First-principles data

We ran r2SCAN on SiTeS in #148 (anion: S) and found that its hydrolysis energy (forming H2S) is -1.53 eV per H₂O.